Within r²SCAN, ilmenite-type NaBiO3 is found to have a Fröhlich coupling constant for electrons of 1.45, a large electron polaron binding energy of 83.4 meV, a ⟨ħω_LO⟩ of 57 meV, an optical dielectric constant entering the Fröhlich polaron model of 4.01 and a static dielectric constant used in the polaron calculation of 9.6.

anatase (TiO2) was studied in r²SCAN, where its Fröhlich coupling constant for electrons equals 1.51, its large electron polaron binding energy equals 148.7 meV, its Fröhlich αh equals 2.34, its Eb of the large hole polaron equals 235.7 meV, its optical dielectric constant entering the Fröhlich polaron model equals 6.01 and its static dielectric constant used in the polaron calculation equals 47.0.